DFT results

| Compound | Symmetry | Theory | Sommerfeld coefficient γ [mJ/(mol K²)] |
|---|---|---|---|
| Co₂AlSi₂ | P3̄m1 | PBEsol+DMFT | 3.870 |